Simulation summary

According to r2SCAN+rVV10, SrMgBi2 intermetallic in I4/mmm has a mean atomic volume of 31.5 Å3/atom.

According to r2SCAN, Ti6IrIn in Pm-3 has a mean atomic volume of 16.6 Å3/atom.

At the r2SCAN level, the potassium silver phosphide K3Ag3P2 in R-3m shows a calculated band-gap energy of 1.44 eV.

According to PBE+D3(BJ), Ga2NP in P-4m2 has a mean atomic volume of 15.7 Å3/atom.

At the PBE level, Cu2NiAl intermetallic in Fm-3m shows a calculated band-gap energy of 0.00 eV.

According to r2SCAN+U, the lithium nickel chromium oxide LiNi2CrO4 in Fmmm has a mean atomic volume of 8.9 Å3/atom.

At the r2SCAN level, RbNi2Se2 in I4/mmm shows a largest site-resolved magnetic moment of 0.98 μ_B, a saturation magnetic polarisation J_s of 0.26 T, a magnitude of the spin polarisation of the Fermi-level density of states of 40 % and a lowest energy among non-FM spin configurations, referenced to FM of 4 meV per magnetic atom.

At the r2SCAN level, gadolinium vanadate in P3_121 shows a calculated band-gap energy of 3.75 eV.